formula; symmetry; system; theory; result
NaMnSb; P4/nmm; -1% uniaxial strain along [100]; HSE06; computed band gap Eg 1.67 eV
GdZnInTe3; Cmcm; -; r²SCAN+rVV10; "E_hull 38 meV atom⁻¹; E_coh 3.59 eV/atom; crystal density 6.39 g/cm^3; E_form (SOC) -0.891 eV/atom"
SrNiN3; C2/m; -; r²SCAN; "me* (6° from c*) 3.3 m0; effective electron mass in the b direction 3.5 m0; effective electron mass at 6° to the a direction 9.8 m0"
KLiMgS2; I-4m2; -; LDA; electron effective mass 0.29 m0